Computed values

Compound, Symmetry, Theory, Remark, Formation energy [eV/atom]
Ca2Zn3Al, "Cm, no. 8", LDA, doubtful: it includes the strain energy of another functional's geometry, -0.31